First-principles data

| formula | space group | functional | result |
|---|---|---|---|
| SrAl4O7 | C2/c | r2SCAN | average on-site force constant of Sr 117 N/m; average on-site force constant of Al 461 N/m; average on-site force constant of O 294 N/m |
| Ca1 F4 V1 | I4₁md | r2SCAN+U | average on-site force constant of Ca 172 N/m; average on-site force constant of V 230 N/m; average on-site force constant of F 102 N/m |
| LaAgSb2 | P4/nmm | r2SCAN+rVV10 | average on-site force constant of La 103 N/m; average on-site force constant of Ag 54 N/m; average on-site force constant of Sb 89 N/m |
| La2ZnPtO6 | P21/c | r2SCAN | average on-site force constant of La 175 N/m; average on-site force constant of Zn 142 N/m; average on-site force constant of Pt 639 N/m; average on-site force constant of O 170 N/m |
| KClO4 | Pnma | r2SCAN | average on-site force constant of K 32 N/m; average on-site force constant of Cl 1334 N/m; average on-site force constant of O 348 N/m |
| Ga1 S6 Y3 | Cmc2₁ | r2SCAN | average on-site force constant of Y 129 N/m; average on-site force constant of Ga 182 N/m; average on-site force constant of S 121 N/m |
| Hf1 Si1 V1 | P4/nmm | r2SCAN | average on-site force constant of Hf 205 N/m; average on-site force constant of V 210 N/m; average on-site force constant of Si 211 N/m |
| MgZn7O8 | Cm | r2SCAN | average on-site force constant of Mg 216 N/m; average on-site force constant of Zn 177 N/m; average on-site force constant of O 205 N/m |